Mo3C2P (R32)
functional: PBEsol+DMFT
largest long-lived d-shell local moment in the paramagnetic state: 0.078 Bohr magnetons
largest equal-time local magnetic moment of any d shell: 1.717 Bohr magnetons
quasiparticle mass enhancement: 1.079